Crystal, Symmetry, Functional, Result
cubic Re1 Ta1, "Pm-3m, no. 221", LDA, volume of the conventional unit cell (Z = 1) 31.27 Å³
hexagonal Cu1 Pb3 Zr5, "P6_3/mcm, no. 193", r2SCAN, volume of the conventional unit cell 393.3 Å³; number of formula units Z 2; volume per atom 21.85 Å³
rhombohedral Bi3 S4, "R-3m, no. 166", LDA, volume of the conventional unit cell (hexagonal axes) 518.0 Å³; number of formula units Z 3
monoclinic N2 Pa1, "P2_1/c, no. 14", r2SCAN, volume of the conventional unit cell 162.2 Å³; number of formula units Z 4
orthorhombic Ca2 Se4 Si1, "Cmmm, no. 65", mBEEF, volume of the conventional unit cell 386.7 Å³; number of atoms in the cell 14; volume per atom 27.62 Å³
cubic Co1 Ni2 Sn1, "Fm-3m, no. 225", rSCAN, volume of the conventional unit cell (16 atoms) 204.2 Å³; volume per atom 12.76 Å³
cubic Al1 Cu1 Ga1 Ru1, "F-43m, no. 216", LDA, volume of the conventional unit cell 205.4 Å³; number of formula units Z 4
rhombohedral Ba4 O12 Ru3 Ti1, "R-3m, no. 166", r2SCAN, "volume of the conventional unit cell (hexagonal axes, 60 atoms) 809.6 Å³"
orthorhombic As4 Ga2 N1 P1 Sb4, "C222, no. 21", PBE, volume of the conventional unit cell 619.0 Å³; number of formula units Z 2
Sc4GaAlAs6, P3m1, MACE-MPA-0 (machine-learned potential), volume of the conventional unit cell (12 atoms) 327.8 Å³; volume per atom 27.32 Å³
tetragonal Al4 Co1 Cu3, "P4/mmm, no. 123", r2SCAN, volume of the conventional unit cell (8 atoms) 100.2 Å³
orthorhombic Al1 Co1 Ga2 Ir2 Zr3, "Amm2, no. 38", r2SCAN, volume of the conventional unit cell (Z = 2) 299.2 Å³; volume per atom 16.62 Å³
rhombohedral Bi2 Ge1 Se1 Te3, "R3m, no. 160", GFN1-xTB (tight binding), "volume of the conventional unit cell (hexagonal axes, 21 atoms) 573.9 Å³"
monoclinic P8 S5 Se1, "C2/m, no. 12", rev-vdW-DF2, volume of the conventional unit cell 527.0 Å³; number of formula units Z 2; volume per atom 18.82 Å³
Ge2AsP3, Pnma, r2SCAN, volume of the conventional unit cell (24 atoms) 557.3 Å³; volume per atom 23.22 Å³
monoclinic In3 Pt4 Rh2 Sn5, "Pm, no. 6", PBEsol, volume of the conventional unit cell 286.2 Å³; number of formula units Z 1; volume per atom 20.45 Å³
trigonal Cd2 Mg1 Se3, "P3m1, no. 156", PET-OMAD-S (machine-learned potential), volume of the conventional unit cell (Z = 1) 164.9 Å³
rhombohedral Bi2 Mn1 Te4, "R-3m, no. 166", r²SCAN+rVV10, "volume of the conventional unit cell (hexagonal axes, 21 atoms) 670.9 Å³"
rhombohedral As2 Be1 Rb4, "R-3m, no. 166", r²SCAN+rVV10, volume of the conventional unit cell (hexagonal axes) 790.6 Å³; number of formula units Z 3
tetragonal Mn3 N4 Si1, "I-4m2, no. 119", r2SCAN, volume of the conventional unit cell 163.2 Å³; number of atoms in the cell 16
tetragonal Cl5 Cs2 I1 Sn1, "I4mm, no. 107", PBE, volume of the conventional unit cell 669.5 Å³; number of atoms in the cell 18; volume per atom 37.20 Å³
Rb6SbO5Cl, F-43m, r²SCAN+rVV10, volume of the conventional unit cell 1447 Å³; number of formula units Z 4
orthorhombic Hf2 Se1 Si3, "Cmcm, no. 63", r²SCAN+rVV10, volume of the conventional unit cell (Z = 4) 408.5 Å³
tetragonal Ge1 Mg4 Se5, "I4/m, no. 87", PBEsol, volume of the conventional unit cell 412.0 Å³; number of atoms in the cell 20
cubic Ce3 In1 O1, "Pm-3m, no. 221", MACE-MPA-0 (machine-learned potential), volume of the conventional unit cell 120.7 Å³; number of formula units Z 1
tetragonal Cu1 Ge1 Zr1, "I4/mmm, no. 139", PBEsol, volume of the conventional unit cell (Z = 4) 191.4 Å³
tetragonal H4 Pt1 Sr2, "I4/mmm, no. 139", PET-OMAD-S (machine-learned potential), volume of the conventional unit cell 197.0 Å³; number of atoms in the cell 14; volume per atom 14.07 Å³
Cr3Al2Ge4, Fdd2, r2SCAN, volume of the conventional unit cell 1042 Å³; number of formula units Z 8; volume per atom 14.47 Å³
orthorhombic Ge1 Si4 Sn1, "C222_1, no. 20", r2SCAN, volume of the conventional unit cell (24 atoms) 543.8 Å³
orthorhombic Hf6 Se3 Te1, "Amm2, no. 38", rVV10, volume of the conventional unit cell 462.3 Å³; number of formula units Z 2
tetragonal Hg1 P2 Sr2, "I4/mmm, no. 139", HSE06, volume of the conventional unit cell (10 atoms) 313.1 Å³
orthorhombic Ag5 Pt1, "Pmmm, no. 47", vdW-DF-cx, volume of the conventional unit cell (Z = 1) 99.85 Å³